AgAlP2S6 [Fdd2, no. 43]
functional: r2SCAN with spin–orbit coupling
r2SCAN+SOC band gap: 2.46 eV

ScMoGa [Imma, no. 74]
functional: r2SCAN
N_3d(EF) of Sc in states/(eV·Sc atom): 0.76
N_4d(EF) of Mo in states/(eV·Mo atom): 0.85
N_4s(EF) of Ga in states/(eV·Ga atom): 0.014
N_4p(EF) of Ga in states/(eV·Ga atom): 0.15

diamond-cubic Ge [Fd-3m, no. 227], As_{Ge}-As_{Ge} pair
functional: r2SCAN
binding energy (positive means attraction) for As_{Ge}^{1+} + As_{Ge}^{1+} → (As_{Ge}–As_{Ge})^{2+}: -0.53 eV

SrLa3O4Se3 [Amm2], (100) surface, ending in half a plane of SrOSe over La
functional: r2SCAN
γ_surf: 0.62 J/m^2

Na8As2S [C2/m]
functional: r2SCAN
number of electrons in occupied 4s states per As atom: 1.8
barycentre of the filled part of the As 4s band referenced to the valence band edge Ev: -9.04 eV
number of electrons in occupied 4p states per As atom: 4.8
barycentre of the filled part of the As 4p band referenced to the valence band edge Ev: -0.86 eV
number of electrons in occupied 3p states per S atom: 5.4
barycentre of the filled part of the S 3p band referenced to the valence band edge Ev: -2.56 eV

α-Ga4GeO8 [C2/m]
functional: r2SCAN+rVV10, averaged at 300 K
average effective mass of holes: 5.30 m0

HfV2O6 [Pbcn, no. 60], element: O
functional: harmonic phonons (r2SCAN+U, with PBEsol+U's Born charges)
lowest optical phonon frequency at Γ from r2SCAN+U (negative if imaginary): 76 cm^-1
r2SCAN+U maximum zone-center phonon frequency without the nonanalytic correction: 824 cm^-1
wavenumber of the softest cell-doubling mode from r²SCAN+U (negative when imaginary): 46 cm^-1
wavenumber of the largest imaginary mode at the r²SCAN+U level (written as negative, 0 if absent): 0 cm^-1
upper limit of the r²SCAN+U phonon spectrum: 825 cm^-1
average phonon frequency (r2SCAN+U): 391 cm^-1

Rb4PtO2 [R-3m, no. 166]
functional: r2SCAN+rVV10 shifted to the HSE06 gap
RI (long-wavelength limit): 2.05
optical dielectric constant: 4.21
real part of the complex refractive index at 589 nm: 2.23
zero-frequency electronic birefringence Δn(0): 0.068
birefringence Δn at 589 nm: 0.106
direct absorption edge (α = 1 μm⁻¹): 2.39 eV

GaAlP2 [R-3m], (11-20) surface, 9.6 Å film
functional: HISS+SOC
surface ionization potential: 5.78 eV

ScCuIn2 [I4/mmm]
functional: r2SCAN
G: 43.8 GPa
modulus of elasticity in tension: 111 GPa
Poisson ratio: 0.27
density: 7.24 g cm⁻³
inverse volume compressibility: 80.8 GPa
elastic anisotropy index Aᵁ: 0.23

Sr5Ca3Te8 [R-3m, no. 166]
functional: HSE06
optical dielectric constant: 5.46
n: 2.34
birefringence: 0.002
reflectance in the transparent region below the gap: 0.160
electronic polarizability: 80.2 Å³ per formula unit

amorphous zinc gallium oxide (Zn0.64Ga0.36O1.18)
functional: r2SCAN+rVV10
remark: a learned potential made the glass
harmonic vibrational heat capacity per unit mass at 100 K: 0.229 J/(g K)
harmonic vibrational heat capacity per unit mass at 150 K: 0.326 J/(g K)
harmonic vibrational heat capacity per unit mass at 200 K: 0.400 J/(g K)
harmonic vibrational heat capacity per unit mass at 250 K: 0.455 J/(g K)
harmonic vibrational heat capacity per unit mass at 300 K: 0.495 J/(g K)
harmonic vibrational heat capacity per unit mass at 400 K: 0.545 J/(g K)

(10-11) ZrTa2Ir2Ga2 surface [R-3m, no. 166], t_film = 3.7 Å
functional: HSE06
DOS within ~0.2 eV of EF: 0.859 states/eV per atom

BaZn2 [Imma, no. 74]
functional: r2SCAN
C_abs/V of a small sphere in water (400–700 nm): 17 μm²/μm³
C_abs/V of a small sphere in water (700–1350 nm): 7.0 μm²/μm³

FrLi2I3 [P-4m2, no. 115]
functional: r2SCAN+rVV10
principal EFG component Vzz at the Fr site: -5.83 ×10²¹ V/m²
electric field gradient asymmetry η at the francium nucleus: 0.00
principal EFG component Vzz at the Li site: 0.018 ×10²¹ V/m²
electric field gradient asymmetry η at the lithium nucleus: 0.68
Li quadrupolar coupling magnitude: 0.018 MHz
maximum lithium nuclear quadrupole resonance (NQR) frequency: 0.010 MHz

Au2GaTa2Se4 [P3m1, no. 156]
functional: r2SCAN+rVV10
plasma energy: 2.99 eV
root-mean-square Fermi velocity: 4.19 ×10⁵ m/s
interconnect figure of merit ρλ: 26.0 ×10⁻¹⁶ Ω m²
ħω_p,min: 0.26 eV
highest plasma frequency ωp in any direction: 3.66 eV
ρλ along the most favorable axis: 17.4 ×10⁻¹⁶ Ω m²

amorphous niobium germanium titanium oxide (Nb0.52Ge0.24Ti0.24O2.26)
functional: r2SCAN
remark: a learned potential made the glass
static dielectric constant ε0: 17.676

Fe2Si [P-3m1, no. 164], point defect V_{Si}^{0}, Si-rich conditions
functional: r2SCAN
remark: ends as Fe on Si's site beside a vacancy of Fe
unrelaxed E_form: 3.25 eV
change in total magnetic moment: 3.7 Bohr magnetons

monoclinic HfO2, C_{O}-Mg_{Hf} pair
functional: HSE06
metastable (2+/3+) charge transition level above the VBM: 1.45 eV
metastable (2+/3+) charge transition level below the CBM: 4.24 eV
metastable acceptor ionization energy (1-/0): 3.74 eV
metastable (1-/0) charge transition level below the CBM: 1.95 eV
metastable (2-/1-) charge transition level above the VBM: 3.69 eV
metastable (2-/1-) charge transition level below the CBM: 1.99 eV

Au6ZnBi [P4/mmm, no. 123]
functional: r2SCAN
average volume per atom: 18.6 Å³/atom

Bi2TeS2 [R3m, no. 160], point defect N_{S}, Wyckoff site 3a, x = 0, y = 0, z = 0.83
functional: r2SCAN+rVV10 with HSE06 band edges
(1-/3+) charge transition level above the VBM: 0.28 eV
(1-/3+) charge transition level below the CBM: 0.87 eV

ordered Cd0.5Hg0.5Se0.25Te0.75 [P3m1, no. 156]
functional: vdW-DF3-opt1
average volume per atom: 33.0 Å³/atom

BAsO3 [P-1, no. 2]
functional: r2SCAN+rVV10
maximum phonon frequency: 1412 cm^-1
frequency of the uppermost LO branch as q → 0: 1412 cm^-1
average phonon frequency ⟨ω⟩: 531 cm^-1
TD derived from the average phonon frequency: 1019 K
largest frequency gap in the phonon band structure: 213 cm^-1
zero-point energy (ZPE): 98.8 meV/atom

Sn4Ge7Pb [P3m1]
functional: LDA
remark: doubtful: it includes the strain energy of another functional's geometry
heat of formation: 0.13 eV per atom